First-principles data

* CrCaF₆ (R3̄, #148): GW (G₀W₀@r2SCAN) theoretical least direct gap 3.82 eV, theoretical band gap with spin-orbit coupling 3.70 eV, distance between the two spins' valence tops 2.44 eV, distance between the two spins' conduction bottoms 1.38 eV, quasiparticle weight at valence top 0.71, quasiparticle weight at conduction bottom 0.71